{"compound": "Mg7ZnGe4", "space_group": "P-43m", "method": "DFT-HSE06", "volume of the conventional unit cell [Å³]": 254.3, "number of formula units Z": 1}